{"formula": "VRu8", "sg": "I4/mmm, tetragonal", "xc": "GFN1-xTB (tight binding)", "unit-cell volume (Z = 2) [Å³]": 240.5}
{"formula": "Gd6As2PSb3", "sg": "C2/m", "xc": "MACE-MPA-0 (machine-learned potential)", "unit-cell volume (24 atoms) [Å³]": 665.2}